First-principles data

r2SCAN predicts that glassy SiYAlTiON (17.8 at.% Si, 11.5 at.% Y, 8.3 at.% Al, 2 at.% Ti, 42.2 at.% O and 18.1 at.% N) (remark: a learned potential made the glass) has an energy of formation of -2.635 eV per atom.

r2SCAN gives glassy silicon aluminum lanthanum oxide (Al/(Si+Al+La) = 0.33, La/(Si+Al+La) = 0.23) (remark: a learned potential made the glass) an energy of formation of -3.184 eV per atom.